Computed values

Within r2SCAN+rVV10, P42/mnm tantalum dioxide (110)/P-31m ditantalum nitride (11-2-1) is found to have an interfacial work of separation of 2.48 J/m^2, a shortest interatomic distance across the interface of 2.00 Å and a contact potential difference of -0.885 eV.

Within r2SCAN+rVV10, CrB-structured niobium monoboride (010) with a titanium aluminide (101) overlayer is found to have an interfacial work of separation of 4.07 J/m^2, a W_adh (upper limit 2 × metal surface energy) of 4.07 J/m^2, a contact angle θ of 9 degrees and a separation between the metal and substrate slabs of 2.21 Å.

Pm-3m TmAu(111) on P6/mmm LaCu2(0001) was studied in r2SCAN+rVV10, where its interfacial work of separation equals 2.47 J/m^2, its shortest interatomic distance across the interface equals 2.65 Å and its contact potential difference equals -1.63 eV.

Fm-3m LaS(100) on P41212 TeO2(101) was studied in r2SCAN+rVV10 (remark: this method failed a lab check: work of separation), where its interfacial work of separation equals 2.70 J/m^2.

Hf(0001) on C-ended Ti3AlC(001) (antiperovskite structure) was studied in r2SCAN+rVV10, where its interfacial work of separation equals 3.80 J/m^2, its W_adh (upper limit 2 × metal surface energy) equals 3.80 J/m^2, its contact angle θ equals 41.1 degrees and its separation between the metal and substrate slabs equals 2.12 Å.

Within r2SCAN+rVV10, P63/mmc WS2(0001) on I-42m Cu2HgSiTe4(103) is found to have an interfacial work of separation of 0.252 J/m^2, a shortest interatomic distance across the interface of 2.31 Å and an interface dipole (ID) of -0.278 eV.

Pm-3m Ca3SnO(110)/F-43m boron arsenide (110) was studied in r2SCAN+rVV10, where its interfacial work of separation equals 0.914 J/m^2, its shortest interatomic distance across the interface equals 2.82 Å and its interface dipole (ID) equals -2.49 eV.

Within r2SCAN+rVV10, Fm-3m aluminum(111)/Fm-3m rhodium(111) is found to have an interfacial work of separation of 4.75 J/m^2, a shortest interatomic distance across the interface of 2.33 Å and a contact potential difference of -1.14 eV.

Within r2SCAN+rVV10, Pnma Sr2Sn(001)/P63/m lanthanum bromide (10-11) is found to have an interfacial work of separation of 0.59 J/m^2, a shortest interatomic distance across the interface of 2.89 Å and an interface dipole (ID) of -1.27 eV.

Within r2SCAN+rVV10, R3m Sb2TeSe2(0001)/I41/a strontium molybdate (101) is found to have an interfacial work of separation of 0.32 J/m^2 and a shortest interatomic distance across the interface of 3.07 Å.

rock salt-structured magnesium oxide (001) with a rhodium(001) overlayer was studied in r2SCAN+rVV10 (remark: this method failed a lab check: a work of adhesion's change between two substrates), where its interfacial work of separation equals 1.11 J/m^2, its W_adh (upper limit 2 × metal surface energy) equals 1.11 J/m^2 and its contact angle θ equals 130 degrees.

Within r2SCAN+rVV10, I4/mmm barium peroxide (001)/Cmcm tantalum(V) nitride (110) is found to have an interfacial work of separation of 0.685 J/m^2, a shortest interatomic distance across the interface of 1.82 Å and an interface dipole (ID) of -1.35 eV.

Within r2SCAN+rVV10, Fm-3m zirconium nitride (100)/Fm-3m copper(100) is found to have an interfacial work of separation of 2.23 J/m^2, a shortest interatomic distance across the interface of 2.26 Å and a contact potential difference of -2.58 eV.

Within r2SCAN+rVV10, Fm-3m holmium monosulfide (100)/I-42d CuBS2(110) (remark: this method failed a lab check: work of separation) is found to have an interfacial work of separation of 0.97 J/m^2.

F-43m aluminum phosphide (110)/P63/mmc yttrium fluorosulfide (10-10) was studied in r2SCAN+rVV10, where its interfacial work of separation equals 0.947 J/m^2, its shortest interatomic distance across the interface equals 2.24 Å and its interface dipole (ID) equals 0.124 eV.

Within r2SCAN+rVV10, Fm-3m KF(100) on I-42d CuGaS2(101) is found to have an interfacial work of separation of 0.350 J/m^2, a shortest interatomic distance across the interface of 1.87 Å and an interface dipole (ID) of -1.58 eV.